Computed values

| Crystal | Symmetry | System | Theory | Remark | Lowest stable charge [e] |
|---|---|---|---|---|---|
| β-Si3N4 | P63/m | O on N's site next to interstitial H | HSE | the host may rearrange around O_N–H_i(-4); some electrons of O_N–H_i(-4) may be the host's own; O_N–H_i(-4) may not be converged; shallow levels aren't counted | -4 |